Calculated properties

compound  space group  method  electron DOS effective mass [m_e]  effective density of states in the conduction band at 300 K [per cm³]  CB1–CB2 separation [eV]  valence-band hole effective mass [m_e]  effective hole mass for density of states calculations [m_e]  NV (300 K) [per cm³]
C10H7N5O2  Cc, no. 9  r2SCAN+rVV10  11  8.9e+20  0.00  6.3  9.0  6.8e+20